| Crystal | Space group | Method | Result |
|---|---|---|---|
| wurtzite InAs | P63mc | AM05 | unit-cell volume 113.6 Å³; number of formula units Z 2 |
| MgLiCuSnSe4 | I-4 | MS1 | unit cell volume (16 atoms) 396.9 Å³; volume per atom 24.81 Å³ |
| Ti3C2 | P-3m1 | r²SCAN | volume of the unit cell 60.36 Å³; number of atoms in the cell 5 |
| BaCaHfZrO6 | I-4 | r²SCAN | cell volume 276.1 Å³; number of formula units Z 2 |
| BST50 | R3m | PBEsol | volume of the unit cell (hexagonal axes) 367.4 Å³; number of atoms in the cell 30 |
| SrPbNb2O6 | P4/mmm | PBE | unit cell volume 135.0 Å³; number of formula units Z 1; volume per atom 13.50 Å³ |
| Zr2ZnN | R-3m | r²SCAN | unit cell volume (hexagonal axes) 193.0 Å³; number of atoms in the cell 12 |
| Ga2Ge7 | P-3m1 | r²SCAN | unit cell volume 1593 Å³; number of atoms in the cell 72 |
| Mg3S2Se | Cm | PET-MAD-S 1.6 (machine-learned potential) | unit-cell volume (Z = 4) 573.0 Å³; volume per atom 23.87 Å³ |
| Cs2Na2PoTe | Imma | PET-MAD-S 1.6 (machine-learned potential) | unit cell volume (Z = 4) 989.8 Å³ |
| zinc-blende cadmium selenide | F-43m | Stillinger-Weber (force field) | unit cell volume 221.5 Å³; number of atoms in the cell 8 |
| RbCu2P2S6 | P-1 | r2SCAN+rVV10 | volume of the unit cell (Z = 1) 270.1 Å³ |
| RuSi2 | Fm-3m | r²SCAN | conventional cell volume 179.0 Å³; number of formula units Z 4 |
| B2AsP | R3m | r2SCAN+rVV10 | cell volume V (hexagonal axes, 36 atoms) 453.2 Å³ |
| Ga4TeSeS2 | Cm | rVV10 | volume of the unit cell 415.6 Å³; number of atoms in the cell 16 |
| In2B2N2AsP | Pm | PET-OMat-S (machine-learned potential) | cell volume V 117.4 Å³; number of atoms in the cell 8 |
| LaTh2Mn3C6 | Amm2 | r²SCAN | cell volume V (Z = 2) 342.5 Å³ |
| Y3AuNiCuAl3 | P-6 | PBEsol | volume of the conventional unit cell (9 atoms) 170.1 Å³; volume per atom 18.90 Å³ |
| B2 RuTa | Pm-3m | MACE-MPA-0 (machine-learned potential) | unit-cell volume 31.79 Å³; number of formula units Z 1; volume per atom 15.89 Å³ |
| Pt4ZnAl3 | I4/mmm | PBEsol | unit cell volume (Z = 2) 226.8 Å³ |
| CsCr2OS2 | Pmma | r²SCAN | volume of the conventional unit cell (Z = 2) 238.1 Å³ |
| La4Cu3Sb5As3 | Pmm2 | r2SCAN+rVV10 | cell volume (15 atoms) 365.9 Å³ |
| NiPtPdAu | Cm | MACE-MPA-0 (machine-learned potential) | unit cell volume (Z = 4) 242.7 Å³ |
| Ca3Ta4O12 | Im-3m | r²SCAN | volume of the unit cell 498.2 Å³; number of formula units Z 2 |
| ScTiCo2Sb2 | Pmn2_1 | r²SCAN | unit-cell volume 212.2 Å³; number of formula units Z 2 |
| Ir7Ga | Fm-3m | PBEsol | cell volume (Z = 4) 448.9 Å³; volume per atom 14.03 Å³ |
| defect chalcopyrite zinc aluminum telluride | - | r2SCAN+rVV10 | unit cell volume 425.7 Å³; number of atoms in the cell 14 |
| CsAs3O4Cl2 | C2 | r2SCANh | cell volume 446.4 Å³; number of atoms in the cell 20 |
| Ba2NiCuAs2 | P-6m2 | r²SCAN | unit cell volume (6 atoms) 147.1 Å³ |
| La2ScAu3Ge4 | P-4m2 | r²SCAN | unit-cell volume (Z = 1) 216.0 Å³ |
| PrY3H6 | R-3m | r2SCANh | unit cell volume (hexagonal axes) 441.3 Å³; number of formula units Z 3 |
| CdHgS2 | P-4m2 | LDA | volume of the conventional unit cell 97.23 Å³; number of atoms in the cell 4 |